First-principles data

Task: estimate the r2SCAN+U result for TlFe3S2O14H6 (#166) (at a temperature of 300 K).
Answer: frequency ω at which the normalized cumulative κL reaches 50% 46 cm⁻¹ and frequency ω at which the normalized cumulative κL reaches 90% 232 cm⁻¹